CaHe2TiF6 in Fm-3m | DFT (r2SCAN) | unit cell volume: 561.8 Å³ | number of formula units Z: 4
monoclinic PbCd2SeTe2 in Cm | DFT (LDA) | unit cell volume: 410.4 Å³ | number of formula units Z: 2
tetragonal La2Pd3AgSb4 in P-4m2 | DFT (r2SCAN) | unit cell volume (Z = 1): 234.5 Å³
tetragonal MgCdZn2Te4 in I-4 | DFT (r2SCAN) | unit cell volume: 502.7 Å³ | number of formula units Z: 2
Hf6PtSn in R-3 | DFT (r2SCAN) | unit cell volume (hexagonal axes): 489.3 Å³ | number of formula units Z: 3
monoclinic PbSnBeSe3 in P21/m | DFT (PBEsol) | unit cell volume: 311.2 Å³ | number of formula units Z: 2
orthorhombic MgZr5ScSn in Amm2 | hybrid DFT (HSE06) | unit cell volume (16 atoms): 359.4 Å³
cristobalite-type germania in P41212 | DFT (r2SCAN) | unit cell volume (12 atoms): 176.1 Å³